DFT results

DFT-r2SCAN predicts that Cm$_{4}$Rh$_{3}$Cu in Pmm2 has a unit cell volume of 174.4 Å³, a number of atoms in the cell of 8 and a volume per atom of 21.80 Å³.
DFT-r2SCAN gives SnPdScLi in F$\bar{4}$3m a unit cell volume (Z = 4) of 273.9 Å³.